monoclinic Be2ZnCdSe4 (beryllium zinc cadmium selenide) (space group Pc) by HSE06 (remark: doubtful: it includes the strain energy of another functional's geometry) → formation energy referenced to the Pna21 phases of BeZnSe2 and BeCdSe2 5.488 meV/atom